Computed values

Q: What does MS1 give for GaBa2O3Br (P4/nmm) (lattice parameters set to Ba2InO3Br values) (remark: doubtful)?
A: The m_h* (harmonic average over directions) is 2.352 m_e.